Formula  Space group  Method  Remark  Result
InN  F-43m  PET-OMAD-S (machine-learned potential)  -  volume of the conventional unit cell (8 atoms) 124.3 Å³; volume per atom 15.54 Å³
hexagonal Gd3Ru2In4  P-6, No. 174  r²SCAN  -  volume of the conventional unit cell 205.5 Å³; number of formula units Z 1; volume per atom 22.83 Å³
rhombohedral MgSc2O  R-3m, No. 166  HSE  -  volume of the conventional unit cell (hexagonal axes) 206.3 Å³; number of atoms in the cell 12
monoclinic Li2TiS3  C2/m, No. 12  r²SCAN  -  volume of the conventional unit cell 393.8 Å³; number of formula units Z 4; volume per atom 16.41 Å³
SiGeO4  P63mc  GGA-PBEsol  doubtful  volume of the conventional unit cell 231.9 Å³; number of atoms in the cell 12
trigonal NaVMoCl6  P312, No. 149  r²SCAN+U+rVV10  -  volume of the conventional unit cell 222.3 Å³; number of atoms in the cell 9
CrCoIr2  P4/mmm  GGA-PBEsol  -  volume of the conventional unit cell (Z = 1) 49.78 Å³
trigonal GaAlAsSb  P3m1, No. 156  GGA-PBE  -  volume of the conventional unit cell 321.0 Å³; number of formula units Z 3
trigonal HfAl2C2  P3m1, No. 156  PET-OMat-S (machine-learned potential)  -  volume of the conventional unit cell (Z = 2) 132.3 Å³
wurtz-stannite CZSiS  -  PET-OMat-S+D3(BJ) (machine-learned potential)  -  volume of the conventional unit cell 282.1 Å³; number of atoms in the cell 16; volume per atom 17.63 Å³
trigonal WSnSe4  P3m1, No. 156  r²SCAN+rVV10  -  volume of the conventional unit cell 142.0 Å³; number of formula units Z 1
bcc indium metal  -  GGA-PBE  -  volume of the conventional unit cell (2 atoms) 55.93 Å³